Simulation summary

Crystal & Symmetry & Functional & Volume of the conventional unit cell (4 atoms) [Å³] \\
\hline
Al1 B1 N1 P1 & P3m1 & DFT-PBE & 46.55 \\